Compound & Symmetry & System & Method & Result \\
\hline
TcHfBa$_2$O$_6$ & Fm$\bar{3}$m & - & r2SCAN & principal component of the electric field gradient at the barium site -0.014 ×10²¹ V/m²; asymmetry parameter η of the Ba EFG tensor 0.00; Ba quadrupolar coupling constant C$_Q$ (absolute value) 0.081 MHz; highest zero-field quadrupole resonance frequency of the Ba nuclei 0.041 MHz; principal component of the electric field gradient at the hafnium site -0.37 ×10²¹ V/m²; asymmetry parameter η of the Hf EFG tensor 0.00 \\
CaTl$_2$RbCl$_5$ & Immm & - & HSE06 & computed E$_g$ (direct) 4.96 eV; bandgap calculated with spin–orbit coupling (SOC) 4.65 eV; computed lowest direct bandgap including spin-orbit interaction 4.65 eV \\
MnBiLiF$_6$ & P$\bar{3}$1c & - & r²SCAN+U & Bi quadrupolar coupling constant C$_Q$ (absolute value) 44.4 MHz; highest zero-field quadrupole resonance frequency of the Bi nuclei 7.40 MHz; principal component of the electric field gradient at the manganese site 1.15 ×10²¹ V/m²; asymmetry parameter η of the Mn EFG tensor 0.00; Mn quadrupolar coupling constant C$_Q$ (absolute value) 9.18 MHz; highest zero-field quadrupole resonance frequency of the Mn nuclei 2.75 MHz \\
CsGaTe2 & C2/c & - & PBEsol & minimum distance from Ga to any other atom 2.634 angstrom \\
Sr2Ag4In3Sn & P-4m2 & - & r2SCAN & ε$_2$^inter(3 eV) 6.5; ε$_2$^inter(5 eV) 4.4 \\
NiSbTe3 & C2/m & 121Sb Mössbauer spectrum & r²SCAN+rVV10 & isomer shift at Sb nuclei (InSb standard) -4.15 mm/s; Sb quadrupole coupling constant 5.06 mm/s; principal component of the electric field gradient at the antimony site -11.5 ×10²¹ V/m²; asymmetry parameter η of the Sb EFG tensor 0.57 \\
Cu$_2$Ni$_5$Nb(114) slab & I4/mmm & NSP calculation & r2SCAN & surface energy γ 2.1 J/m^2 \\
Bi$_2$Ir & C2/m & - & r²SCAN+rVV10 & stiffness matrix element C$_{44}$ 33.0 GPa; stiffness matrix element C$_{55}$ 8.4 GPa; stiffness matrix element C$_{66}$ 22.6 GPa; stiffness matrix element C$_{15}$ -0.4 GPa; stiffness matrix element C$_{25}$ -11.9 GPa; stiffness matrix element C$_{35}$ -9.7 GPa \\
CrPtCoO$_6$ & C2/c & - & HSE06 & computed band-gap energy 0.0 eV \\
NiGd$_6$Te$_2$ & P$\bar{6}$2m & - & r²SCAN+rVV10 & magnetization 2.27 T; spin polarization ratio at the Fermi level -5 % \\
Ti2Mo2N3 & I4/mmm & - & HSE06 & lowest zone-center optical phonon frequency (negative if imaginary) 94.21 cm⁻¹ \\
AlAgP$_2$S$_6$ & C2 & - & r²SCAN+rVV10 shifted to the HSE06 gap & n(0) 2.51; high-frequency dielectric constant 6.29; refractive index at 589 nm 2.65; zero-frequency electronic birefringence Δn(0) 0.370; birefringence at 589 nm 0.453; V$_d$ 14 \\